Simulation summary

## ScCu5 (F-43m), Lu substituting for Sc, 1 in 4
optPBE-vdW results
energy of substitution: -0.10 eV